We ran Meep, on r2SCAN on K2Ba2Pt in R-3m and found that its ER of the wire-grid polarizer (WGP) at 193 nm is -0.2 dB and its wire-grid transmittance T at λ = 193 nm is 25 %.